trigonal NbW3S2Se6 (No. 156) by vdW-DF3-opt2 -> unit cell volume 242.0 Å³, number of formula units Z 1